[r2SCAN meta-GGA] orthorhombic Zr4CN3 (Cmmm): cell volume = 197.0 Å³, number of formula units Z = 2
[r2SCAN meta-GGA] rutile GeO2: unit-cell volume = 56.10 Å³, number of formula units Z = 2
[MACE-MPA-0 (machine-learned potential)] trigonal In2AlN2Sb (P3m1): volume of the unit cell (6 atoms) = 125.1 Å³, volume per atom = 20.86 Å³
[DFT-LDA] CsCl-type PdAl: volume of the conventional unit cell (Z = 1) = 27.59 Å³, volume per atom = 13.79 Å³